We ran PET-OMAD-S+D3(BJ) (machine-learned potential) on Cl2 S1 Sr2 [R-3m] and found that its unit cell volume (hexagonal axes, Z = 3) is 412.1 Å³ and its volume per atom is 27.47 Å³.

When tetragonal LiYO2 is calculated with DFT (r2SCAN), the conventional cell volume is 204.2 Å³ and the number of formula units Z is 4.

When Al1 Cl6 K2 Li1 [P-3m1] is calculated with r2SCAN+rVV10, the conventional cell volume is 235.0 Å³, the number of formula units Z is 1 and the volume per atom is 23.50 Å³.

When Mg1 Rh4 Zn3 Zr4 [I4mm] is calculated with MACE-MPA-0 (machine-learned potential), the volume of the conventional unit cell is 408.0 Å³ and the number of formula units Z is 2.

We ran r2SCAN+D3(BJ) on Hf2 S1 Se5 Sn1 [Cm] and found that its cell volume V is 458.7 Å³ and its number of formula units Z is 2.

We ran DFT (r2SCAN) on In1 K1 O2 [P63/mmc] and found that its cell volume V is 115.7 Å³ and its number of atoms in the cell is 8.

We ran DFT (r2SCAN) on potassium hexafluoroarsenate [R-3] and found that its conventional cell volume (hexagonal axes) is 331.5 Å³ and its number of atoms in the cell is 24.

When C6H2Al2Cl2O4 [P-1] is calculated with rVV10, the conventional cell volume is 201.1 Å³ and the number of formula units Z is 1.

When aluminum antimonide is calculated with DFT (r2SCAN), the unit cell volume is 235.7 Å³ and the number of atoms in the cell is 8.

When Bi6TeO12 [R-3] is calculated with r2SCAN+rVV10, the unit cell volume (hexagonal axes) is 874.4 Å³ and the number of formula units Z is 3.

We ran MACE-MPA-0 (machine-learned potential) on HfSi2O6 [C2] and found that its cell volume V is 295.2 Å³, its number of formula units Z is 2 and its volume per atom is 16.40 Å³.

We ran revPBE on Na1 Se2 Y1 [R-3m] and found that its unit cell volume (hexagonal axes) is 322.4 Å³ and its number of atoms in the cell is 12.